Computed values

LiAg₄Cl₇ [Cm]
functional: r2SCAN
mean Bader basin volume (Li): 3.8 Å³
mean Bader basin volume (Ag): 18.6 Å³
mean Bader basin volume (Cl): 27.4 Å³

SrScRuO₆ [P312]
functional: r2SCAN
mean Bader basin volume (Sr): 17.7 Å³
mean Bader basin volume (Sc): 8.3 Å³
mean Bader basin volume (Ru): 8.9 Å³
mean Bader basin volume (O): 15.4 Å³

RuIrPd [P3m1]
functional: r2SCAN
mean Bader basin volume (Ru): 13.2 Å³
mean Bader basin volume (Ir): 15.0 Å³
mean Bader basin volume (Pd): 14.4 Å³

copper tungsten sulfide [P4̄2m]
functional: r2SCAN+rVV10
mean Bader basin volume (Cu): 13.3 Å³
mean Bader basin volume (W): 14.2 Å³
mean Bader basin volume (S): 27.4 Å³

TiAuZn [P6̄m2]
functional: r2SCAN
mean Bader basin volume (Ti): 11.3 Å³
mean Bader basin volume (Au): 22.5 Å³
mean Bader basin volume (Zn): 14.6 Å³

C₂₄H₃₇AuCl₄O₁₀ [P1̄]
functional: r2SCAN+rVV10
mean Bader basin volume (Au): 21.1 Å³
mean Bader basin volume (H): 5.7 Å³
mean Bader basin volume (C): 8.8 Å³
mean Bader basin volume (O): 13.4 Å³
mean Bader basin volume (Cl): 30.3 Å³

CaScMg₂ [P4/mmm]
functional: r2SCAN
mean Bader basin volume (Ca): 17.8 Å³
mean Bader basin volume (Sc): 20.7 Å³
mean Bader basin volume (Mg): 34.8 Å³

perovskite barium zirconium sulfide
functional: r2SCAN+rVV10
mean Bader basin volume (Ba): 26.3 Å³
mean Bader basin volume (Zr): 12.3 Å³
mean Bader basin volume (S): 28.6 Å³